{"compound": "Co3Ir5", "space_group": "No. 15", "method": "r2SCAN + spin-orbit coupling", "total spin magnetisation (μ₀M_spin) [T]": 0.84}
{"compound": "FeNiP", "space_group": "No. 129", "method": "r2SCAN + spin-orbit coupling", "total spin magnetisation (μ₀M_spin) [T]": 0.41}
{"compound": "V4Cr3Co", "space_group": "No. 47", "method": "r2SCAN + spin-orbit coupling", "total spin magnetisation (μ₀M_spin) [T]": 0.14}
{"compound": "Y2Ru3Ga", "space_group": "P63/mmc", "method": "r2SCAN + spin-orbit coupling", "total spin magnetisation (μ₀M_spin) [T]": 0.23}
{"compound": "MnV2S4", "space_group": "C2/m", "method": "r2SCAN + spin-orbit coupling", "total spin magnetisation (μ₀M_spin) [T]": 0.10}
{"compound": "TaNiIrAl", "space_group": "No. 119", "method": "r2SCAN + spin-orbit coupling", "total spin magnetisation (μ₀M_spin) [T]": 0.21}
{"compound": "MnPd12Zn3", "space_group": "No. 123", "method": "r2SCAN + spin-orbit coupling", "total spin magnetisation (μ₀M_spin) [T]": 0.25}
{"compound": "CrMn2Fe", "space_group": "No. 225", "method": "r2SCAN + spin-orbit coupling", "total spin magnetisation (μ₀M_spin) [T]": 0.93}
{"compound": "Sr6YCr(BO3)6", "space_group": "No. 148", "method": "r2SCAN + spin-orbit coupling", "total spin magnetisation (μ₀M_spin) [T]": 0.09}
{"compound": "KMnGa2(PO4)3·2H2O", "space_group": "No. 15", "method": "r2SCAN + spin-orbit coupling", "total spin magnetisation (μ₀M_spin) [T]": 0.20}
{"compound": "CaNi2Pd", "space_group": "No. 166", "method": "r2SCAN + spin-orbit coupling", "total spin magnetisation (μ₀M_spin) [T]": 0.19}